crystal	space group	method	result
Ca6BiSiN2	Fm-3m	DFT-PBEsol	cell volume V 880.1 Å³; number of formula units Z 4
Rb4SrGd2ThO8	C2/m	r²SCAN+rVV10	volume of the conventional unit cell (32 atoms) 584.6 Å³
BaCdGeSe4	Ama2	r²SCAN+rVV10	cell volume 833.8 Å³; number of formula units Z 4
SnO	Pmn21	PBE+D3(BJ)	unit cell volume 74.17 Å³; number of atoms in the cell 4
Sb2POF	P4/nmm	DFT-PBEsol	cell volume V (Z = 2) 169.5 Å³; volume per atom 16.95 Å³
TlSnBr3	R3	r²SCAN+rVV10	unit-cell volume (hexagonal axes, 15 atoms) 579.9 Å³
Ta2Ru6B	Fm-3m	DFT (r2SCAN)	unit cell volume 492.5 Å³; number of atoms in the cell 36
HAsTe3	R-3	DFT-PBEsol	cell volume V (hexagonal axes, 30 atoms) 681.8 Å³; volume per atom 22.73 Å³